formula	symmetry	system	theory	remark	result
ScAlO₃ perovskite	Pnma	Eu substitutional on Sc	r²SCAN with HSE06 band edges	-	luminescence band width at room temperature for capture of a hole by the defect with charge -1 0.59 eV
C₄H₁₂CaO₁₀	P1̄	N substitutional on O, Wyckoff site 2i, x = 0.18, y = 0.52, z = 0.41	r²SCAN+rVV10 with HSE06 band edges	further charges may be stable	emission FWHM at room temperature for electron capture in charge state 0 1.14 eV
MgCdZn₂Te₄	I4̄2m	Zn vacancy	r²SCAN+rVV10 with HSE06 band edges	further charges may be stable	emission FWHM at room temperature for electron capture in charge state -1 0.31 eV
h-BN	P63/mmc	C on N's site	DFT-HSE06	-	emission FWHM at room temperature for electron capture in charge state 0 0.62 eV